rhombohedral TiWRe2 (10-11) (space group R-3m, no. 166) / PBEsol / surface energy γ 3.69 J m⁻²